Calculated properties

When monoclinic AgCu₂AsSe₃S (space group Cm, No. 8) is calculated with r²SCAN, the conventional cell volume is 349.9 Å³, the number of formula units Z is 2 and the volume per atom is 21.87 Å³.